Calculated properties

Task: estimate the r²SCAN result for PdAgGa4 in Fddd.
Answer: abs. cross section per particle volume (small sphere in water, 400–700 nm) 12 μm²/μm³ and abs. cross section per particle volume (small sphere in water, 700–1350 nm) 4.4 μm²/μm³

Q: What does r²SCAN give for In$_{4}$Zn$_{3}$ in P6/mmm, hexagonal?
A: The abs. cross section per particle volume (small sphere in water, 400–700 nm) is 4.2 μm²/μm³ and the abs. cross section per particle volume (small sphere in water, 700–1350 nm) is 1.2 μm²/μm³.

Q: What does r²SCAN give for InAu$_{12}$Ag$_{3}$ in P$\bar{6}$m2, hexagonal?
A: The abs. cross section per particle volume (small sphere in water, 400–700 nm) is 30 μm²/μm³ and the abs. cross section per particle volume (small sphere in water, 700–1350 nm) is 1.6 μm²/μm³.

Q: What does r²SCAN give for CaGe$_{2}$ in P$\bar{3}$m1, trigonal?
A: The abs. cross section per particle volume (small sphere in water, 400–700 nm) is 7.5 μm²/μm³ and the abs. cross section per particle volume (small sphere in water, 700–1350 nm) is 1.6 μm²/μm³.

Q: What does r²SCAN give for Sn$_{4}$AuPt$_{3}$Y$_{2}$ in P$\bar{4}$m2, tetragonal?
A: The abs. cross section per particle volume (small sphere in water, 400–700 nm) is 18 μm²/μm³ and the abs. cross section per particle volume (small sphere in water, 700–1350 nm) is 7.4 μm²/μm³.

Q: What does r²SCAN give for SnTa$_{2}$Zr in Cmcm, orthorhombic?
A: The abs. cross section per particle volume (small sphere in water, 400–700 nm) is 14 μm²/μm³ and the abs. cross section per particle volume (small sphere in water, 700–1350 nm) is 5.3 μm²/μm³.

Q: What does r²SCAN give for Sr2Ir3Ge5 in Ibam?
A: The abs. cross section per particle volume (small sphere in water, 400–700 nm) is 17 μm²/μm³ and the abs. cross section per particle volume (small sphere in water, 700–1350 nm) is 6.6 μm²/μm³.

Task: estimate the r²SCAN result for Sn$_{2}$Ga$_{2}$CaSr in P6$_{3}$/mmc, hexagonal.
Answer: abs. cross section per particle volume (small sphere in water, 400–700 nm) 10 μm²/μm³ and abs. cross section per particle volume (small sphere in water, 700–1350 nm) 1.5 μm²/μm³

Q: What does r²SCAN give for In$_{3}$Zr$_{2}$Hf$_{3}$ in Pmmm, orthorhombic?
A: The abs. cross section per particle volume (small sphere in water, 400–700 nm) is 16 μm²/μm³ and the abs. cross section per particle volume (small sphere in water, 700–1350 nm) is 5.2 μm²/μm³.

Task: estimate the r²SCAN result for SnPtSr$_{2}$ in P2$_{1}$/m, monoclinic.
Answer: abs. cross section per particle volume (small sphere in water, 400–700 nm) 21 μm²/μm³ and abs. cross section per particle volume (small sphere in water, 700–1350 nm) 5.6 μm²/μm³

Task: estimate the r²SCAN result for Al$_{2}$ZnY in Cmcm, orthorhombic.
Answer: abs. cross section per particle volume (small sphere in water, 400–700 nm) 11 μm²/μm³ and abs. cross section per particle volume (small sphere in water, 700–1350 nm) 4.0 μm²/μm³

Task: estimate the r²SCAN+rVV10 result for YSb$_{3}$ in Pmm2, orthorhombic.
Answer: abs. cross section per particle volume (small sphere in water, 400–700 nm) 13 μm²/μm³ and abs. cross section per particle volume (small sphere in water, 700–1350 nm) 3.8 μm²/μm³

Q: What does r²SCAN give for TiFe3 in Cmcm?
A: The abs. cross section per particle volume (small sphere in water, 400–700 nm) is 11 μm²/μm³ and the abs. cross section per particle volume (small sphere in water, 700–1350 nm) is 5.2 μm²/μm³.

Q: What does r²SCAN give for CuPdOSe in P4/nmm?
A: The abs. cross section per particle volume (small sphere in water, 400–700 nm) is 19 μm²/μm³ and the abs. cross section per particle volume (small sphere in water, 700–1350 nm) is 6.3 μm²/μm³.

Q: What does r²SCAN give for SnSrS$_{2}$F in P4/nmm, tetragonal?
A: The abs. cross section per particle volume (small sphere in water, 400–700 nm) is 12 μm²/μm³ and the abs. cross section per particle volume (small sphere in water, 700–1350 nm) is 16 μm²/μm³.

Q: What does r²SCAN give for AlIr$_{2}$NiZr$_{3}$Mg$_{2}$ in Amm2, orthorhombic?
A: The abs. cross section per particle volume (small sphere in water, 400–700 nm) is 15 μm²/μm³ and the abs. cross section per particle volume (small sphere in water, 700–1350 nm) is 4.9 μm²/μm³.

Q: What does r²SCAN give for Pt$_{4}$Pd$_{3}$Cr in I4/mmm, tetragonal?
A: The abs. cross section per particle volume (small sphere in water, 400–700 nm) is 12 μm²/μm³ and the abs. cross section per particle volume (small sphere in water, 700–1350 nm) is 2.7 μm²/μm³.

Q: What does r²SCAN give for LiSc2SnO in P4/mmm?
A: The abs. cross section per particle volume (small sphere in water, 400–700 nm) is 14 μm²/μm³ and the abs. cross section per particle volume (small sphere in water, 700–1350 nm) is 6.9 μm²/μm³.

Q: What does r²SCAN+rVV10 give for PtSrTe in P6$_{3}$/mmc, hexagonal?
A: The abs. cross section per particle volume (small sphere in water, 400–700 nm) is 12 μm²/μm³ and the abs. cross section per particle volume (small sphere in water, 700–1350 nm) is 3.0 μm²/μm³.

Q: What does r²SCAN give for ZnIrY$_{2}$ in Amm2, orthorhombic?
A: The abs. cross section per particle volume (small sphere in water, 400–700 nm) is 19 μm²/μm³ and the abs. cross section per particle volume (small sphere in water, 700–1350 nm) is 5.1 μm²/μm³.

Q: What does r²SCAN give for RhNiNb in Amm2, orthorhombic?
A: The abs. cross section per particle volume (small sphere in water, 400–700 nm) is 8.2 μm²/μm³ and the abs. cross section per particle volume (small sphere in water, 700–1350 nm) is 3.5 μm²/μm³.

Q: What does r²SCAN+rVV10 give for Sr3Au2As4 in C2/m?
A: The abs. cross section per particle volume (small sphere in water, 400–700 nm) is 14 μm²/μm³ and the abs. cross section per particle volume (small sphere in water, 700–1350 nm) is 5.8 μm²/μm³.

Task: estimate the r²SCAN result for Zn$_{2}$MoHf$_{3}$ in Cmmm, orthorhombic.
Answer: abs. cross section per particle volume (small sphere in water, 400–700 nm) 11 μm²/μm³ and abs. cross section per particle volume (small sphere in water, 700–1350 nm) 5.5 μm²/μm³

Task: estimate the r²SCAN+rVV10 result for La3Te5 in P63/mcm.
Answer: abs. cross section per particle volume (small sphere in water, 400–700 nm) 6.8 μm²/μm³ and abs. cross section per particle volume (small sphere in water, 700–1350 nm) 5.3 μm²/μm³

Task: estimate the r²SCAN result for Co$_{4}$TiSc in F$\bar{4}$3m, cubic.
Answer: abs. cross section per particle volume (small sphere in water, 400–700 nm) 12 μm²/μm³ and abs. cross section per particle volume (small sphere in water, 700–1350 nm) 3.6 μm²/μm³

Task: estimate the r²SCAN result for Ca3Ni4Sn2 in C2/m.
Answer: abs. cross section per particle volume (small sphere in water, 400–700 nm) 25 μm²/μm³ and abs. cross section per particle volume (small sphere in water, 700–1350 nm) 6.9 μm²/μm³

Task: estimate the r²SCAN result for BaBi2O5 in Cmcm.
Answer: abs. cross section per particle volume (small sphere in water, 400–700 nm) 15 μm²/μm³ and abs. cross section per particle volume (small sphere in water, 700–1350 nm) 6.3 μm²/μm³

Task: estimate the r²SCAN result for Ga$_{2}$InSc$_{6}$ in Immm, orthorhombic.
Answer: abs. cross section per particle volume (small sphere in water, 400–700 nm) 22 μm²/μm³ and abs. cross section per particle volume (small sphere in water, 700–1350 nm) 4.8 μm²/μm³

Task: estimate the r²SCAN+rVV10 result for Sn$_{2}$YTl$_{3}$Se$_{6}$ in C2/m, monoclinic.
Answer: abs. cross section per particle volume (small sphere in water, 400–700 nm) 8.4 μm²/μm³ and abs. cross section per particle volume (small sphere in water, 700–1350 nm) 3.4 μm²/μm³

Task: estimate the r²SCAN result for DyNi4As2 in P42/mnm.
Answer: abs. cross section per particle volume (small sphere in water, 400–700 nm) 21 μm²/μm³ and abs. cross section per particle volume (small sphere in water, 700–1350 nm) 6.6 μm²/μm³

Task: estimate the r²SCAN result for Au$_{4}$Pd$_{2}$La$_{3}$ in C2/m, monoclinic.
Answer: abs. cross section per particle volume (small sphere in water, 400–700 nm) 20 μm²/μm³ and abs. cross section per particle volume (small sphere in water, 700–1350 nm) 8.0 μm²/μm³

Task: estimate the r²SCAN result for Hf2CuAl3 in Cm.
Answer: abs. cross section per particle volume (small sphere in water, 400–700 nm) 13 μm²/μm³ and abs. cross section per particle volume (small sphere in water, 700–1350 nm) 5.6 μm²/μm³